With r2SCAN with spin–orbit coupling, we obtain for Mg3Ta6O11 [P-3m1, no. 164] (remark: The undoped crystal's own electrons and holes change the coefficient by 10 μV/K or more up to 10¹⁹ per cm³ at 600 K and up to 10²⁰ at 900 K, and the second set's often at heavier doping and lower temperature too. Those values, of which some even have their sign reversed, hang on the gap, and on giving electrons and holes the same relaxation time. r2SCAN usually makes a gap too narrow. HSE06 gives these bands a gap of 1.17 eV) a relaxation-time-normalized electrical conductivity of the undoped crystal at 300 K of 0.00017 ×10¹⁸ per Ω m s, a relaxation-time-normalized electrical conductivity of the undoped crystal at 600 K of 0.060 ×10¹⁸ per Ω m s and a relaxation-time-normalized electrical conductivity of the undoped crystal at 900 K of 0.51 ×10¹⁸ per Ω m s.

Calculations on Ca3FeRhO6 [R-3c, no. 167] with r2SCAN+U and HSE06 yield a highest longitudinal-optic (LO) polar mode frequency of 685 1/cm.

Calculations on Ni6GeSe2 [I4mm] with DFT (r2SCAN) yield a ρλ product along the least favorable axis of 124 ×10⁻¹⁶ Ω m² and a spin polarisation of the current of 7 %.

Calculations on In3P2As [P-4m2, no. 115] with AM05 (remark: doubtful: the gap is so narrow that the bands may be inverted) yield an effective mass of electrons of 0.02 m₀.

Calculations on Zr4GeSb7 [Pm, no. 6] with DFT (r2SCAN) yield a principal EFG component V_zz at the Ge site of -17.3 ×10²¹ V/m², a Ge quadrupolar asymmetry parameter η_Q of 0.05, a magnitude of e²qQ/h at the Ge site of 82.0 MHz and a frequency of the uppermost Ge NQR line of 13.7 MHz.

With hybrid DFT (HSE06), we obtain for H2SeBr6 [C2/c] a computed band gap of 3.00 eV.

Calculations on SrCaAgGa [Amm2, no. 38] with DFT (r2SCAN) yield a reflectivity at 450 nm of 49 %, a reflectivity at 550 nm of 55 %, a reflectivity at 633 nm of 67 % and a reflectivity at 650 nm of 68 %.

With hybrid DFT (HSE06), we obtain for a (110)-oriented surface of Ga8As7P [F-43m, no. 216] (outermost layer Ga4As4, subsurface Ga4As3P, from the bulk band edges) an E_vac − E_VBM of 5.33 eV.